Simulation summary

[r2SCAN] Ca2Rh3P2 (C2/m, no. 12): field gradient Vzz (Ca) = 2.27 ×10²¹ V/m², field gradient's asymmetry (Ca) = 0.78, quadrupole coupling size (Ca) = 2.24 MHz, highest NQR line (Ca) = 0.448 MHz, field gradient Vzz (P) = -1.68 ×10²¹ V/m², field gradient's asymmetry (P) = 0.38
[r²SCAN+U] MnSnF6 (R-3, no. 148): field gradient Vzz (Mn) = -0.69 ×10²¹ V/m², field gradient's asymmetry (Mn) = 0.02, quadrupole coupling size (Mn) = 5.50 MHz, highest NQR line (Mn) = 1.65 MHz, field gradient Vzz (Sn) = -0.91 ×10²¹ V/m², field gradient's asymmetry (Sn) = 0.00
[r2SCAN] Cu2MgO4 (I41/a): field gradient Vzz (Cu) = -9.51 ×10²¹ V/m², field gradient's asymmetry (Cu) = 0.32, quadrupole coupling size (Cu) = 50.6 MHz, highest NQR line (Cu) = 25.7 MHz, field gradient Vzz (Mg) = 0.87 ×10²¹ V/m², field gradient's asymmetry (Mg) = 0.00
[r2SCAN] Mn5B2As (I4/mcm, no. 140): field gradient Vzz (B) = 0.37 ×10²¹ V/m², field gradient's asymmetry (B) = 0.06, quadrupole coupling size (B) = 0.367 MHz, highest NQR line (B) = 0.184 MHz, field gradient Vzz (As) = 5.92 ×10²¹ V/m², field gradient's asymmetry (As) = 0.00
[r2SCAN] Ba2CaIn2O6 (I4/mmm, no. 139): field gradient Vzz (Ba) = -7.10 ×10²¹ V/m², field gradient's asymmetry (Ba) = 0.00, quadrupole coupling size (Ba) = 40.5 MHz, highest NQR line (Ba) = 20.3 MHz, field gradient Vzz (Ca) = -0.29 ×10²¹ V/m², field gradient's asymmetry (Ca) = 0.00
[r2SCAN] SrPd2SiAs (I4mm, no. 107): field gradient Vzz (Sr) = -0.59 ×10²¹ V/m², field gradient's asymmetry (Sr) = 0.00, quadrupole coupling size (Sr) = 4.36 MHz, highest NQR line (Sr) = 0.726 MHz, field gradient Vzz (Si) = 2.39 ×10²¹ V/m², field gradient's asymmetry (Si) = 0.00
[r2SCAN] tau-Ti2Co21B6: field gradient Vzz (Ti) = 0.00 ×10²¹ V/m², field gradient Vzz (B) = 0.35 ×10²¹ V/m², field gradient's asymmetry (B) = 0.00, quadrupole coupling size (B) = 0.343 MHz, highest NQR line (B) = 0.171 MHz
[r²SCAN+rVV10] Tl3MnPu2Se6 (C2/m, no. 12): field gradient Vzz (Mn) = 0.62 ×10²¹ V/m², field gradient's asymmetry (Mn) = 0.53, quadrupole coupling size (Mn) = 4.98 MHz, highest NQR line (Mn) = 1.42 MHz
[r²SCAN+rVV10] RbSnSbSe3 (P21/m, no. 11): field gradient Vzz (Sb) = -3.88 ×10²¹ V/m², field gradient's asymmetry (Sb) = 0.08, quadrupole coupling size (Sb) = 50.9 MHz, highest NQR line (Sb) = 15.3 MHz
[r²SCAN+U] CuMoF6 (I4/mmm, no. 139): field gradient Vzz (Cu) = 27.2 ×10²¹ V/m², field gradient's asymmetry (Cu) = 0.00, quadrupole coupling size (Cu) = 145 MHz, highest NQR line (Cu) = 72.4 MHz, field gradient Vzz (Mo) = -10.5 ×10²¹ V/m², field gradient's asymmetry (Mo) = 0.00
[r2SCAN] ScPt9In2 (P4/mmm): field gradient Vzz (Sc) = -0.26 ×10²¹ V/m², field gradient's asymmetry (Sc) = 0.00, quadrupole coupling size (Sc) = 1.37 MHz, highest NQR line (Sc) = 0.294 MHz, field gradient Vzz (In) = 0.71 ×10²¹ V/m², field gradient's asymmetry (In) = 0.00
[r²SCAN+U+rVV10] Fe2VBr8 (C2/m, no. 12): field gradient Vzz (Fe) = -2.22 ×10²¹ V/m², field gradient's asymmetry (Fe) = 0.09, field gradient Vzz (V) = 1.38 ×10²¹ V/m², field gradient's asymmetry (V) = 0.08, quadrupole coupling size (V) = 1.73 MHz, highest NQR line (V) = 0.371 MHz
[r2SCAN] Mg3Cu8Ge (R3m): field gradient Vzz (Ge) = -0.67 ×10²¹ V/m², field gradient's asymmetry (Ge) = 0.00, quadrupole coupling size (Ge) = 3.20 MHz, highest NQR line (Ge) = 0.533 MHz
[r2SCAN] SmRh3Si2 (P6/mmm, no. 191): field gradient Vzz (Rh) = 4.02 ×10²¹ V/m², field gradient's asymmetry (Rh) = 0.20, field gradient Vzz (Si) = -3.75 ×10²¹ V/m², field gradient's asymmetry (Si) = 0.00
[r2SCAN] NbCo7 (Fm-3m, no. 225): field gradient Vzz (Nb) = 0.00 ×10²¹ V/m²
[r²SCAN+rVV10] BaBeCl4 (P21/m, no. 11): field gradient Vzz (Ba) = -4.26 ×10²¹ V/m², field gradient's asymmetry (Ba) = 0.35, quadrupole coupling size (Ba) = 24.3 MHz, highest NQR line (Ba) = 12.4 MHz, field gradient Vzz (Be) = -0.048 ×10²¹ V/m², field gradient's asymmetry (Be) = 0.61